Computed values

Compound; Symmetry; Case; Functional; Result
In₂LaRh; Cmcm; -; r²SCAN; "density 8.42 g/cm³; energy above competing phases -47 meV/atom; cohesive energy 4.31 eV/atom; states at Fermi level 0.40 per eV per atom"
S₄Y₃; C2/m; -; r²SCAN; states at the Fermi level 0.26 per eV per atom
Os₂Si₂Th; I4/mmm; -; r²SCAN; "vibrational free energy (50 K) 40 meV/atom; vibrational free energy (100 K) 36 meV/atom; vibrational free energy (200 K) 19 meV/atom; vibrational free energy (298 K) -7 meV/atom; vibrational free energy (600 K) -130 meV/atom; vibrational free energy (1000 K) -352 meV/atom"
La2Mn2Al2C; C2/m; spins ferromagnetic; BEEF-vdW; "density of states within about 0.4 eV of the Fermi level 0.870 states/eV per atom; spin polarisation near the Fermi level -35.70 %; largest spin moment on one atom 1.815 μB"
Mg2InAl; I4/mmm; -; r²SCAN; "absorption of a small sphere in water (400 to 700 nm) 5.0 μm²/μm³; absorption of a small sphere in water (700 to 1350 nm) 3.0 μm²/μm³"
O₅SbY₂; C2; -; r2SCAN+rVV10; net magnetic moment 0.00 μB per atom
Cu₂GeHgS₃Te; Cm; -; r²SCAN; bulk modulus 67 GPa
BCs₂HO₃; Pnma; -; r²SCAN; "hole mass (along a) 2.1 m_e; hole mass (along c) 9.1 m_e; hole mass (along b) 18 m_e"